Task: estimate the HSE06 hybrid DFT result for a (101)-oriented tetragonal beryllium diphosphide surface [P41212, #92] (BeP termination above P, from the bulk band edges).
Answer: surface ionization energy 6.08 eV

Q: What does r2SCAN meta-GGA give for the (110) surface plane of erlichmanite (osmium disulfide) (S termination above Os2S2, from the bulk band edges)?
A: The surface ionization energy is 5.50 eV.

Task: estimate the HSE06 hybrid DFT result for a (11-20)-oriented rhombohedral ordered In0.5Al0.5As surface [R3m, #160] (InAlAs2 termination above InAlAs2, from the bulk band edges).
Answer: surface ionization energy 5.27 eV

Task: estimate the HSE06 hybrid DFT result for a (010)-oriented monoclinic In3SbS6 surface [P21/m, #11] (7.7 Å thick film).
Answer: surface ionization energy 6.82 eV

Task: estimate the r2SCAN meta-GGA result for a (130)-oriented monoclinic SnSrSiO5 surface [C2/c, #15] (2 O termination above O, from the bulk band edges).
Answer: surface ionization energy 7.08 eV

Q: What does r²SCAN+rVV10 give for the (001) surface of CuIn3Sb2Te2 [P-4m2]?
A: The surface ionization energy is 5.41 eV.

Q: What does HSE06 hybrid DFT give for a (0001)-oriented trigonal GST124 surface (Te termination above Sb, from the bulk band edges)?
A: The surface ionization energy is 4.65 eV.

Q: What does rev-vdW-DF2 give for the (11-20) surface of GaB3N3P [P3m1] (7.2 Å film)?
A: The surface ionization energy is 4.90 eV.